DFT results

| compound | space group | system | method | result | experiment |
|---|---|---|---|---|---|
| Ti2VCN2 | P3m1 | - | DFT-PBEsol | min. optical phonon freq. at Γ (imag. as negative) 178.7 1/cm | - |
| Mo2TaWN2 | P4mm | - | DFT-PBEsol | min. optical phonon freq. at Γ (imag. as negative) 96.22 1/cm | - |
| rhombohedral Al4C3 | R-3m | -2.4% biaxial strain in the (0001) plane, other dimensions held | PET-OMat-S (machine-learned potential) | min. optical phonon freq. at Γ (imag. as negative) 158.2 1/cm | - |
| zinc-blende CdSe | F-43m | +1.6% biaxial strain in the (001) plane | DFT-PBEsol | min. optical phonon freq. at Γ (imag. as negative) 162.5 1/cm; lattice thermal conductivity at room temperature, averaged over x, y and z 8.788 W m⁻¹ K⁻¹; lattice thermal conductivity κ_⊥ (normal to c) at room temperature 8.842 W m⁻¹ K⁻¹; lattice thermal conductivity κ_L along c at room temperature 8.682 W m⁻¹ K⁻¹; average lattice thermal conductivity of the isotopically pure crystal at room temperature 9.065 W m⁻¹ K⁻¹ | unstrained CdSe (P63mc): thermal conductivity 9 W/(m K) (300 K, approximate); unstrained CdSe (hexagonal, P63mc): thermal conductivity 6.9 W/(m K) (single crystal, along c); unstrained CdSe (hexagonal, point group 6mm, P63mc): thermal conductivity 6.2 W/(m K) (single crystal, in the basal plane, 293 K) |
| YGa2N3 | P-3m1 | - | DFT-PBE | min. optical phonon freq. at Γ (imag. as negative) -161.3 1/cm | - |
| Hg2SSe | P3m1 | - | DFT-PBE | min. optical phonon freq. at Γ (imag. as negative) 22.71 1/cm | - |
| hcp Hf | - | at 4 GPa | DFT-PBE | min. optical phonon freq. at Γ (imag. as negative) 80.74 1/cm | - |
| RuNiGeSi | P21 | - | SevenNet-l3i5 (machine-learned potential) | min. optical phonon freq. at Γ (imag. as negative) 102.2 1/cm | - |
| Zr3HfN4 | Cmmm | - | PET-OMat-S (machine-learned potential) | min. optical phonon freq. at Γ (imag. as negative) 122.8 1/cm | - |
| InVNAs | R3m | - | PET-OMat-S (machine-learned potential) | min. optical phonon freq. at Γ (imag. as negative) 17.19 1/cm | - |
| BGaP2 | R3m | - | DFT-PBEsol | min. optical phonon freq. at Γ (imag. as negative) 122.9 1/cm | - |
| In7As3PSb3 | P1 | - | PET-OMat-S+D3(BJ) (machine-learned potential) | min. optical phonon freq. at Γ (imag. as negative) 44.26 1/cm | - |